Computed values

| formula | space group | system | functional | result |
|---|---|---|---|---|
| Ag3 Au2 Ge1 | Imma, #74 | - | r2SCAN | convex hull distance ΔE_hull 131 meV per atom; atomization energy per atom 3.15 eV atom⁻¹; electronic DOS g(EF) 0.29 per eV per atom; unenhanced Sommerfeld coefficient γ 4.14 mJ/(mol K²); density 12.22 g/cm3; formation enthalpy with spin-orbit coupling 0.071 eV atom⁻¹ |
| ScGa5 | Cmmm | - | r2SCAN | convex hull distance ΔE_hull 127 meV per atom; atomization energy per atom 3.25 eV atom⁻¹; electronic DOS g(EF) 0.48 per eV per atom; unenhanced Sommerfeld coefficient γ 6.72 mJ/(mol K²); density 6.29 g/cm3 |
| Al1 Cd1 La3 S7 | P63, #173 | - | r2SCAN | CV at 50 K 82 J/(mol K); CV at 100 K 174 J/(mol K); CV at 200 K 251 J/(mol K); CV at 298 K 275 J/(mol K); CV at 600 K 293 J/(mol K); CV at 1000 K 296 J/(mol K) |
| RhPt5 | Cmmm | +3% biaxial strain in the (010) plane, other dimensions held | PBEsol+DMFT | electronic specific heat coefficient Cel/T 35.508 mJ/(mol K²) |